Simulation summary

When Ni6RhIr (P-6m2) is calculated with DFT-r2SCAN, the E above hull is 35 meV/atom, the cohesive energy per atom is 5.03 eV per atom, the total DOS at the Fermi energy is 1.36 per eV per atom, the bare electronic specific heat coefficient γ is 25.60 mJ/(mol K²), the calculated density is 11.62 g/cm³ and the SOC-corrected formation energy is 0.025 eV per atom.
We ran DFT-r2SCAN on monoclinic BaAgGa$_{11}$ (C2/m) and found that its E above hull is 128 meV/atom, its cohesive energy per atom is 2.85 eV per atom, its total DOS at the Fermi energy is 0.34 per eV per atom, its bare electronic specific heat coefficient γ is 10.3 mJ/(mol K²) and its calculated density is 6.51 g/cm³.
When tetragonal Pd$_2$PtCu$_5$ (I4/mmm) is calculated with DFT-r2SCAN, the E above hull is 16 meV/atom, the cohesive energy per atom is 4.29 eV per atom, the total DOS at the Fermi energy is 0.25 per eV per atom, the bare electronic specific heat coefficient γ is 4.64 mJ/(mol K²), the calculated density is 11.69 g/cm³ and the SOC-corrected formation energy is -0.120 eV per atom.
When orthorhombic Mg$_3$Ir$_2$Si$_3$ (Pnma) is calculated with DFT-r2SCAN, the E above hull is 67 meV/atom, the cohesive energy per atom is 4.71 eV per atom, the total DOS at the Fermi energy is 0.26 per eV per atom, the bare electronic specific heat coefficient γ is 4.88 mJ/(mol K²), the calculated density is 6.61 g/cm³ and the SOC-corrected formation energy is -0.532 eV per atom.
When La3GaSi2 (Pnma) is calculated with DFT-r2SCAN, the E above hull is 59 meV/atom, the cohesive energy per atom is 4.73 eV per atom, the total DOS at the Fermi energy is 0.53 per eV per atom, the bare electronic specific heat coefficient γ is 7.44 mJ/(mol K²) and the calculated density is 5.58 g/cm³.
When tetragonal MgPdPtZn (I$\bar{4}$m2) is calculated with DFT-r2SCAN, the E above hull is 19 meV/atom, the cohesive energy per atom is 3.98 eV per atom, the total DOS at the Fermi energy is 0.20 per eV per atom, the bare electronic specific heat coefficient γ is 1.88 mJ/(mol K²), the calculated density is 11.06 g/cm³ and the SOC-corrected formation energy is -0.713 eV per atom.
We ran DFT-r2SCAN on tetragonal CaY$_4$Mg$_5$ (P4/mmm) and found that its E above hull is 2 meV/atom, its cohesive energy per atom is 2.82 eV per atom, its total DOS at the Fermi energy is 0.85 per eV per atom, its bare electronic specific heat coefficient γ is 20.0 mJ/(mol K²) and its calculated density is 3.02 g/cm³.
We ran DFT-r2SCAN on tetragonal CaIr$_4$B$_4$ (P4$_2$/n) and found that its E above hull is 0.0 meV/atom, its cohesive energy per atom is 6.70 eV per atom, its total DOS at the Fermi energy is 0.51 per eV per atom, its bare electronic specific heat coefficient γ is 10.71 mJ/(mol K²), its calculated density is 12.37 g/cm³ and its SOC-corrected formation energy is -0.536 eV per atom.
We ran DFT-r2SCAN on tetragonal Mg$_3$Si$_2$ (P4/mbm) and found that its E above hull is 125 meV/atom, its cohesive energy per atom is 2.95 eV per atom, its total DOS at the Fermi energy is 0.23 per eV per atom, its bare electronic specific heat coefficient γ is 2.70 mJ/(mol K²) and its calculated density is 2.25 g/cm³.
We ran DFT-r2SCAN on monoclinic Sc$_8$PtAg$_2$ (C2/m) and found that its E above hull is 29 meV/atom, its cohesive energy per atom is 4.33 eV per atom, its total DOS at the Fermi energy is 0.45 per eV per atom, its bare electronic specific heat coefficient γ is 11.6 mJ/(mol K²), its calculated density is 5.35 g/cm³ and its SOC-corrected formation energy is -0.365 eV per atom.
We ran DFT-r2SCAN on cubic ZrNiRuAl (F$\bar{4}$3m) and found that its E above hull is 71 meV/atom, its cohesive energy per atom is 5.70 eV per atom, its total DOS at the Fermi energy is 0.56 per eV per atom, its bare electronic specific heat coefficient γ is 5.24 mJ/(mol K²) and its calculated density is 7.77 g/cm³.
We ran DFT-r2SCAN on Sr2Cu2Zn15 (R-3m) and found that its E above hull is 55 meV/atom, its cohesive energy per atom is 1.93 eV per atom, its total DOS at the Fermi energy is 0.33 per eV per atom, its bare electronic specific heat coefficient γ is 14.8 mJ/(mol K²) and its calculated density is 6.91 g/cm³.
When orthorhombic BaPtBiSb (Cmcm) is calculated with r2SCAN+rVV10, the E above hull is 0.0 meV/atom, the cohesive energy per atom is 4.29 eV per atom, the total DOS at the Fermi energy is 0.35 per eV per atom, the bare electronic specific heat coefficient γ is 3.32 mJ/(mol K²), the calculated density is 9.45 g/cm³ and the SOC-corrected formation energy is -0.851 eV per atom.
When orthorhombic Ir$_2$In$_2$Ga (Ibam) is calculated with DFT-r2SCAN, the E above hull is 89 meV/atom, the cohesive energy per atom is 4.66 eV per atom, the total DOS at the Fermi energy is 0.37 per eV per atom, the bare electronic specific heat coefficient γ is 4.30 mJ/(mol K²), the calculated density is 12.56 g/cm³ and the SOC-corrected formation energy is -0.264 eV per atom.
We ran DFT-r2SCAN on Y2Pd2Sn (Cmmm) and found that its E above hull is 17 meV/atom, its cohesive energy per atom is 4.89 eV per atom, its total DOS at the Fermi energy is 0.44 per eV per atom, its bare electronic specific heat coefficient γ is 5.20 mJ/(mol K²), its calculated density is 7.59 g/cm³ and its SOC-corrected formation energy is -0.943 eV per atom.
We ran DFT-r2SCAN on tetragonal Fe$_2$RuRh$_9$ (P4/mmm) and found that its E above hull is 21 meV/atom, its cohesive energy per atom is 5.45 eV per atom, its total DOS at the Fermi energy is 0.91 per eV per atom, its bare electronic specific heat coefficient γ is 25.8 mJ/(mol K²) and its calculated density is 11.64 g/cm³.